Simulation summary

[r2SCAN] Hf₃Ta₇C₆ [R-3m]: shear modulus = 131 GPa, Young's modulus = 336 GPa
[r2SCAN] BaPd8P4 [I4/m]: interband ε2 (0.5 eV) = 68, interband ε2 (0.75 eV) = 40, interband ε2 (1 eV) = 37, interband ε2 (1.25 eV) = 35, interband ε2 (1.5 eV) = 23, interband ε2 (2 eV) = 14
[r2SCAN] Y₅Cu [P4/mmm]: energy of formation = -0.02 eV per atom
[PBEsol+D3(BJ)-ATM] InSn [P4/mmm], P = 4 GPa: density of states within about 0.2 eV of the Fermi level = 0.465 states/eV per atom, mean Fermi velocity = 12.70 10⁵ m/s